Simulation summary

EAM (force field) gives Au3 Ni3 Pd2 (space group C222) a unit-cell volume of 230.2 Å³, a number of atoms in the cell of 16 and a volume per atom of 14.39 Å³. rigid-ion Morse (force field) predicts that zirconium(IV) oxide (space group Pca2₁) has a unit-cell volume of 137.0 Å³, a number of formula units Z of 4 and a volume per atom of 11.41 Å³. DFT (r2SCAN) predicts that gamma-Na2BeF4 (space group Pnma) has a unit-cell volume (Z = 4) of 343.3 Å³. PET-OMat-S (machine-learned potential) predicts that Al10 Nb1 Ta1 (space group P312) has a cell volume (12 atoms) of 195.7 Å³. DFT-PBEsol gives Cu7Ru (space group Fm-3m) a cell volume V of 376.3 Å³ and a number of atoms in the cell of 32. DFT (r2SCAN) gives Ag1 Pd1 Ti4 Zr6 (space group I4/mmm) a volume of the unit cell (Z = 2) of 478.4 Å³. rMS-RPBEl gives Ni1 Y2 Zn1 (space group P4/mmm) a cell volume V of 84.64 Å³ and a number of atoms in the cell of 4. DFT (r2SCAN) predicts that Ca(N3)2 (space group Fddd) has a unit cell volume of 736.4 Å³ and a number of atoms in the cell of 56. hybrid DFT (HSE06) predicts that Nb1 Ta4 Ti1 (space group F4̄3m) has a unit-cell volume (24 atoms) of 447.3 Å³ and a volume per atom of 18.64 Å³. DFT-PBEsol gives Nb11 Ti1 (space group Cmmm) a unit cell volume of 418.2 Å³ and a number of atoms in the cell of 24. PET-OMat-S (machine-learned potential) predicts that Cr1 Mo2 N6 Nb3 (space group C2/m) (remark: not the ground state) has a volume of the conventional unit cell of 250.1 Å³, a number of formula units Z of 2 and a volume per atom of 10.42 Å³. hybrid DFT (HSE06) predicts that Cd1 Se4 Te1 Zn4 (space group R3m) has a cell volume V (hexagonal axes) of 761.0 Å³ and a number of formula units Z of 3. DFT-PBEsol gives gamma-brass Ag₅Zn₈ a unit-cell volume of 785.5 Å³, a number of formula units Z of 4 and a volume per atom of 15.11 Å³. DFT (r2SCAN) gives Sc2HfN3 (space group Immm) a conventional cell volume (Z = 2) of 136.7 Å³. DFT-PBEsol gives Cd1 Pb4 S1 Te6 Zn2 (space group Cm) a volume of the conventional unit cell (28 atoms) of 848.6 Å³. PET-OMat-S (machine-learned potential) predicts that Au2 Ga2 La1 (space group I4/mmm) has a unit-cell volume (Z = 2) of 214.1 Å³ and a volume per atom of 21.41 Å³. SevenNet-l3i5 (machine-learned potential) predicts that Se3 Si1 Zn1 (space group R3̄) has a cell volume V (hexagonal axes, Z = 6) of 721.4 Å³. DFT-PBE predicts that Hf3 N8 Si3 (space group Pm) has a unit cell volume (Z = 1) of 190.4 Å³. r²SCAN+rVV10 gives dithorium trisulfide (space group C2/m) a volume of the unit cell of 541.6 Å³, a number of atoms in the cell of 20 and a volume per atom of 27.08 Å³. DFT (r2SCAN) gives Ag1 F3 Hg1 (space group Pm3̄m) a volume of the unit cell (5 atoms) of 89.45 Å³. BLYP+D3 predicts that Mg2CdZnSe4 (space group Cm) has a unit cell volume of 419.4 Å³, a number of formula units Z of 2 and a volume per atom of 26.21 Å³. DFT (r2SCAN) predicts that La2Sb (space group I4/mmm) has a unit cell volume (Z = 4) of 396.2 Å³. hybrid DFT (HSE06) gives zirconium(IV) molybdate (space group C2/c) a unit cell volume of 576.4 Å³, a number of formula units Z of 4 and a volume per atom of 13.10 Å³. MACE-MPA-0 (machine-learned potential) predicts that W3Mn3B4 (space group Amm2) has a volume of the conventional unit cell (20 atoms) of 200.3 Å³ and a volume per atom of 10.02 Å³.